First-principles data

compound & functional & shortest distance across the interface [Å] & interfacial dipole [eV] \\
\hline
LiTl(110) [Pm-3m]/CuInTe$_{2}$(110) [I-42d] junction & r2SCAN+rVV10 & 2.69 & -0.89 \\